| formula | space group | method | unit-cell volume [Å³] | number of atoms in the cell |
|---|---|---|---|---|
| Ni3Sn | Fm-3m | GGA-PBE | 209.2 | 16 |